Calculated properties

Hf6CrPb2 [P-62m] | PET-OMat-S (machine-learned potential) | mean atomic volume 21.8 Å^3/atom
B3 silver bromide | DFT (r2SCAN) | theoretical VBM–CBM gap 1.53 eV; vs measured: AgBr (Fm-3m): band gap 2.68 eV